Li4AgU3S8 in R-3m, rhombohedral by r²SCAN → sizes of spin moments (with spin-orbit coupling, U) 2.00 μB, net spin moment (with spin-orbit coupling) 6.66 μB per formula unit
AgMnF4·4H2O in P21/m by r2SCAN+U+rVV10 → effective density of valence states at 300 K 7.5e+20 per cm³, distance to the next valence band of its spin 0.34 eV, distance to the valence top of the other spin 0.01 eV
Fe3Ni7 in C2/m, monoclinic, (100)-oriented surface, 12.4 Å slab by r²SCAN → work function 4.08 eV
Ir (110)/InS (100) by r2SCAN+rVV10 → shortest distance across 2.23 Å, interface dipole -0.64 eV
Pr3Ni in Pnma, orthorhombic by r²SCAN → formation energy -0.14 eV per atom
Sr3CaBi2O9 in P-1, triclinic by r²SCAN → energy above hull 0.0 meV/atom, cohesive energy 4.74 eV/atom, density 6.44 g/cm³, formation energy with spin-orbit coupling -2.177 eV/atom
CsAgPaTe3 in P2_1/m, monoclinic by r2SCAN+rVV10 → energy above hull 3 meV/atom, cohesive energy 4.04 eV/atom, density 6.25 g/cm³, formation energy with spin-orbit coupling -0.983 eV/atom
CoRh3Al4 in P4/mmm, tetragonal by r²SCAN → nearest neighbours (Co–Al) 2.48 Å, nearest neighbours (Rh–Al) 2.56 Å
zinc-blende GaAs in F-43m, Mg on Ga's site next to a vacancy of Ga by HSE (remark: Mg_Ga–v_Ga(0) can rearrange into a lower defect; the host may rearrange around Mg_Ga–v_Ga(0); Mg_Ga–v_Ga can rearrange into a lower defect; v_Ga can rearrange into a lower defect) → binding energy (positive if they attract) (Mg_Ga(-1) + v_Ga(0) + h⁺ → Mg_Ga–v_Ga(0)) 0.91 eV
Ca6Al3Si8N18 in P1, triclinic by r²SCAN → elastic constant (C45) 18.1 GPa, elastic constant (C46) 5.8 GPa, elastic constant (C56) 8.3 GPa
PdPtGe2 in P-3m1, trigonal by r²SCAN → field gradient Vzz (Pd) -6.36 ×10²¹ V/m², field gradient's asymmetry (Pd) 0.00, quadrupole coupling size (Pd) 101 MHz, highest NQR line (Pd) 30.4 MHz, field gradient Vzz (Ge) 3.55 ×10²¹ V/m², field gradient's asymmetry (Ge) 0.01
wurtzite indium phosphide, fluorine at an interstitial site by the study of a defect (r2SCAN+rVV10, against HSE06's band edges) → defect's formation energy in mid-gap, under the growth that favours it 0.81 eV, interstitial's formation energy in mid-gap, from its element -2.74 eV